When NiP4 (C2/m, #12) is calculated with DFT (r2SCAN), the Re εr at 633 nm wavelength is -0.61 and the Im(ε) at 633 nm is 12.
We ran hybrid DFT (HSE06) on CaTl2SiSe4 (I-42m, #121) and found that its computed band-gap energy is 1.53 eV.
We ran DFT (r2SCAN) on La2Cu2Zn3 (C2/m, #12) and found that its electronic density of states at the Fermi level N(EF) is 0.63 per eV per atom.
When Ba2Cu2Cd2S5 (C2/m) is calculated with DFT-PBEsol, the electron band mass is 0.24 m0.
When V2Al (I4/mmm) is calculated with PBEsol+DMFT, the largest screened d-shell local moment in the paramagnetic phase is 0.278 Bohr magnetons, the largest instantaneous d-electron local moment is 1.910 Bohr magnetons and the quasiparticle mass renormalization is 1.348.
When potassium hexachloroniobate(V) (R-3, #148) (at 8 GPa) is calculated with DFT-PBEsol, the softest optical mode frequency at q = 0 (negative if unstable) is 103.6 1/cm, the relative permittivity εr (electronic contribution, averaged over directions) is 5.442, the mean long-wavelength refractive index is 2.333 and the birefringence (ne − no) is 0.000.
When Mg2Cu2Al3 (C2/m) is calculated with DFT (r2SCAN), the bulk modulus is 84 GPa.
When Mg4Rh2In5 (P2/m) is calculated with DFT (r2SCAN), the bulk modulus is 58 GPa.
We ran r2SCAN+U on KTi3F9 (C2) and found that its net magnetization is 0.31 μB per atom.
When LiBaP (P63/mmc) (at 300 K) is calculated with r2SCAN+rVV10, the κL ∥ a (within one 100 nm grain) is 2.2 W/m-K, the intragranular κ_lat along the b axis (grain size 100 nm) is 2.2 W/m-K and the lattice thermal conductivity along the c axis within a single 100 nm grain is 1.9 W/m-K.
When the W (110)/zircon-type HfSiO4 (100) interface is calculated with r2SCAN+rVV10, the interface spacing is 1.94 Å.
When PtP2S6 (R3, #146) is calculated with hybrid DFT (HSE06), the computed energy band gap of an isolated layer is 2.15 eV.
We ran DFT (r2SCAN) on a (10-12)-oriented BiScMoO6 surface (P-31c, #163) (terminated by 2 O, with O beneath, from the bulk band edges) and found that its surface ionisation energy is 6.31 eV.
We ran DFT (r2SCAN) on PaZr3Re6Os2 (P3m1, #156) and found that its net magnetization is 0.00 μB per atom.
We ran DFT (r2SCAN) on KSmF4 (Pnma, #62) (for T = 300 K) and found that its median group velocity of heat-carrying phonons along the direction of highest thermal conductivity is 2.0 km s⁻¹ and its median relaxation time of heat-carrying phonons along the highest-κ direction is 3.6 ps.
When TiSiTe (P4/nmm, #129) is calculated with DFT-PBEsol, the electronic DOS in a window of about ±0.4 eV centered on the Fermi energy is 0.343 states/eV per atom and the ω_max(Γ) of the simulation cell is 394.3 1/cm.